Simulation summary

When MgRh4Sc2Y (R-3m, no. 166) is calculated with DFT-r2SCAN, the ΔH_f is -0.9 eV atom⁻¹.
We ran DFT-HSE06 on Ge2O6V (C2/c, no. 15) and found that its calculated energy gap is 2.8 eV.